Computed values

[r2SCAN meta-GGA] LaIrGe₃ in I4mm, tetragonal: plasma energy = 3.8 eV, root mean square Fermi speed = 0.63 ×10⁶ m/s, coupling weighted logarithmic mean phonon energy = 15 meV, coupling weighted root mean square phonon energy = 17 meV, lambda times mean square phonon energy = 100 meV², phonon energy below which half of lambda lies = 14 meV
[r²SCAN+U] Ca₂CoWO₆ in P2₁/c, monoclinic: mean phonon frequency (Ca) = 211 cm-1, mean phonon frequency (Co) = 207 cm-1, mean phonon frequency (W) = 193 cm-1, mean phonon frequency (O) = 432 cm-1